Computed values

- Sr$_2$Pt$_3$AgSi$_4$ (space group P-4m2, tetragonal): r²SCAN unit cell volume 187.0 Å³, number of formula units Z 1
- RbKOsO$_2$F$_4$ (space group Cm, monoclinic): GGA-PBEsol unit cell volume 282.0 Å³, number of formula units Z 2, volume per atom 15.67 Å³
- Nd$_3$ON$_2$ (space group P-3m1, trigonal): r²SCAN unit cell volume (12 atoms) 225.7 Å³
- Yb2ZrS4 (space group C2/m): r²SCAN unit cell volume 322.0 Å³, number of formula units Z 2
- ordered Sc$_{0.5}$Al$_{0.5}$N (space group P-4m2, tetragonal): LDA unit cell volume 48.01 Å³, number of atoms in the cell 4, volume per atom 12.00 Å³
- Cu$_6$MnO$_8$ (space group Fm-3m, cubic): PBE+U unit cell volume 773.4 Å³, number of atoms in the cell 60
- B2 ScCu (space group Pm-3m, cubic): LDA unit cell volume 31.93 Å³, number of atoms in the cell 2
- ordered Sn$_{0.0625}$Ge$_{0.75}$Si$_{0.1875}$ (space group P3m1, trigonal): GGA-PBEsol unit cell volume 366.0 Å³, number of atoms in the cell 16
- cubic BaSi$_2$ (space group P4$_1$32, cubic): r²SCAN unit cell volume (12 atoms) 305.7 Å³
- LaNi4Ga8 (space group I4/mmm): r²SCAN unit cell volume (Z = 2) 382.5 Å³
- BaPtC2 (space group P4/nmm): r2SCAN+rVV10 unit cell volume 177.0 Å³, number of formula units Z 2
- eta-Zr$_3$Zn$_3$O: r2SCAN+rVV10 unit cell volume 1745 Å³, number of atoms in the cell 112, volume per atom 15.58 Å³